Q: What does r2SCAN meta-GGA give for Pd<sub>5</sub>Zn (R32)?
A: The ρ × λ (worst axis) is 10.6 ×10⁻¹⁶ Ω m².

Task: estimate the r2SCAN meta-GGA result for BaPdCuAl5 (Imm2).
Answer: ρ × λ (worst axis) 21.9 ×10⁻¹⁶ Ω m²

Q: What does r2SCAN+rVV10 give for Sr<sub>2</sub>Al<sub>2</sub>Br (R-3m)?
A: The ρ × λ (worst axis) is 89.5 ×10⁻¹⁶ Ω m².

Task: estimate the r2SCAN meta-GGA result for Pd<sub>2</sub>PtGa (Fmmm).
Answer: ρ × λ (worst axis) 16.0 ×10⁻¹⁶ Ω m²

Task: estimate the r2SCAN meta-GGA result for Zn4Ga2Al (R-3m).
Answer: ρ × λ (worst axis) 8.46 ×10⁻¹⁶ Ω m²

Task: estimate the r2SCAN meta-GGA result for Hf2Ni3AuAl2 (P3m1).
Answer: ρ × λ (worst axis) 123 ×10⁻¹⁶ Ω m²

Q: What does r2SCAN+rVV10 give for Sr2RhBiN (P4/mmm)?
A: The ρ × λ (worst axis) is 32.4 ×10⁻¹⁶ Ω m².

Q: What does r2SCAN meta-GGA give for Ti2Pd2In (P4/mbm)?
A: The ρ × λ (worst axis) is 21.3 ×10⁻¹⁶ Ω m² and the degree of transport spin polarisation is 6 %.

Task: estimate the r2SCAN meta-GGA result for MgCo<sub>2</sub>B<sub>6</sub> (Immm).
Answer: ρ × λ (worst axis) 63.8 ×10⁻¹⁶ Ω m²

Q: What does r2SCAN+rVV10 give for Ba3Zn2Bi2Sb2 (C2/m)?
A: The ρ × λ (worst axis) is 655 ×10⁻¹⁶ Ω m².

Q: What does r2SCAN meta-GGA give for NbMoNi6 (Pmm2)?
A: The ρ × λ (worst axis) is 32.3 ×10⁻¹⁶ Ω m².

Task: estimate the r2SCAN meta-GGA result for AgGaSn (Cm).
Answer: ρ × λ (worst axis) 13.7 ×10⁻¹⁶ Ω m²

Q: What does r2SCAN meta-GGA give for Sc<sub>2</sub>RuAl<sub>3</sub> (R-3m)?
A: The ρ × λ (worst axis) is 13.4 ×10⁻¹⁶ Ω m².

Task: estimate the r2SCAN meta-GGA result for Sr<sub>2</sub>AgSi<sub>3</sub> (Fmmm).
Answer: ρ × λ (worst axis) 161 ×10⁻¹⁶ Ω m²

Q: What does r2SCAN meta-GGA give for HfZr<sub>2</sub>NiRh<sub>2</sub>Al<sub>3</sub> (Amm2)?
A: The ρ × λ (worst axis) is 50.1 ×10⁻¹⁶ Ω m².

Q: What does r2SCAN meta-GGA give for Zr<sub>2</sub>TaC<sub>3</sub> (Pnma)?
A: The ρ × λ (worst axis) is 16.8 ×10⁻¹⁶ Ω m².